Calculated properties

Calculations on 2H-silicon carbide (P6₃mc) with DFT (PBE) yield a cell volume of 42.28 Å³ and a number of atoms in the cell of 4.
With DFT (PBEsol), we obtain for GaAl2As3 (P3m1) a cell volume of 137.1 Å³ and a number of atoms in the cell of 6.
Calculations on Cs2TlBiSe3 (P213) with r2SCAN+rVV10 yield a cell volume (Z = 4) of 1031 Å³.
Calculations on SrSWO₆ (P3) with rMS-RPBEl yield a cell volume of 140.2 Å³, a number of atoms in the cell of 9 and a volume per atom of 15.58 Å³.
Calculations on BaSrHg2Sb2 (P-3m1) with PET-MAD-S 1.6 (machine-learned potential) yield a cell volume of 192.1 Å³ and a number of atoms in the cell of 6.
With r2SCAN+U, we obtain for Nd₃Cu₂Hf(PO₄)(SO₄)₃(TeO₃)₄ (P1) a cell volume of 576.2 Å³ and a number of atoms in the cell of 42.
With r2SCAN meta-GGA, we obtain for Cs₅Au₃TeO₃ (P3̄m1) a cell volume of 822.5 Å³, a number of formula units Z of 2 and a volume per atom of 34.27 Å³.
Calculations on wurtzite aluminum antimonide with PET-OMAD-S (machine-learned potential) yield a cell volume (Z = 2) of 116.5 Å³ and a volume per atom of 29.12 Å³.
With r2SCAN+D3(BJ), we obtain for InGa₃Sb₂As₂ (R3m) a cell volume (hexagonal axes) of 643.9 Å³, a number of formula units Z of 3 and a volume per atom of 26.83 Å³.
Calculations on Pb₂TiSiO₆ (P4/mmm) with MACE-MPA-0 (machine-learned potential) yield a cell volume of 115.7 Å³, a number of atoms in the cell of 10 and a volume per atom of 11.57 Å³.
With r2SCAN meta-GGA, we obtain for HfCoSn (P-62m) a cell volume of 155.1 Å³, a number of atoms in the cell of 9 and a volume per atom of 17.23 Å³.
Calculations on Hf₃SnO₈ (P4̄3m) with r2SCAN meta-GGA yield a cell volume of 132.6 Å³ and a number of formula units Z of 1.
With DFT (PBE), we obtain for Pt₃PdSi₄ (P2₁/m) a cell volume (16 atoms) of 245.0 Å³.
With PET-OMAD-S (machine-learned potential), we obtain for CaMg₂As₂ (P3̄m1) a cell volume (Z = 1) of 114.5 Å³ and a volume per atom of 22.89 Å³.
Calculations on Ti2CuGa5 (P4/mmm) with r2SCAN meta-GGA yield a cell volume (8 atoms) of 117.8 Å³ and a volume per atom of 14.73 Å³.
Calculations on FePt3Ga4 (R3) with r2SCAN meta-GGA yield a cell volume (hexagonal axes, Z = 3) of 352.8 Å³.
Calculations on LiMgZnBeScSe₅ (P1) with r2SCAN meta-GGA yield a cell volume (Z = 4) of 821.2 Å³.
Calculations on Cs₃KRe₂N₆ (Cm) with r2SCAN meta-GGA yield a cell volume of 1105 Å³ and a number of formula units Z of 4.
Calculations on Ag2HgSn (F-43m) with AM05 yield a cell volume of 319.9 Å³ and a number of atoms in the cell of 16.
Calculations on NiSi (P63/mmc) with r2SCAN meta-GGA yield a cell volume (Z = 2) of 60.30 Å³.
Calculations on CoCu (Pmm2) with DFT (PBEsol) yield a cell volume of 65.10 Å³ and a number of formula units Z of 3.
With r2SCAN+rVV10, we obtain for SnRu₂Se₄ (P6₃/mmc) a cell volume (14 atoms) of 288.0 Å³.
Calculations on Pt₂Cu₃Ni₃ (Fmmm) with MACE-MPA-0 (machine-learned potential) yield a cell volume (32 atoms) of 401.0 Å³.
With DFT (PBEsol), we obtain for Hf₃Pd₄Si₄ (Immm) a cell volume of 343.8 Å³, a number of formula units Z of 2 and a volume per atom of 15.63 Å³.
With r2SCAN meta-GGA, we obtain for MgTi₅Ga₃ (P6₃/mcm) a cell volume (18 atoms) of 292.0 Å³ and a volume per atom of 16.22 Å³.
Calculations on chromium(III) sulphate (Cr₂(SO₄)₃) (R3̄) with HSE06 hybrid DFT yield a cell volume (hexagonal axes) of 1281 Å³ and a number of atoms in the cell of 102.
With r2SCAN+rVV10, we obtain for Ca₃PdSnO₆ (C2/c) a cell volume (Z = 4) of 579.0 Å³.
Calculations on InSbS3 (Pnma) with HSEsol yield a cell volume (Z = 4) of 467.2 Å³ and a volume per atom of 23.36 Å³.
With PBE+D3(BJ), we obtain for Hf3Ta2Se8Te2 (P3m1) a cell volume of 354.6 Å³ and a number of formula units Z of 1.
With HSE06+D3, we obtain for BiSbTe3 (R3m) a cell volume (hexagonal axes, Z = 3) of 470.9 Å³.
Calculations on Sn3Mg2Se2Te3 (Immm) with r2SCAN meta-GGA yield a cell volume of 562.1 Å³ and a number of atoms in the cell of 20.
With MACE-MPA-0 (machine-learned potential), we obtain for Hf₃VO₈ (Amm2) a cell volume of 263.1 Å³ and a number of formula units Z of 2.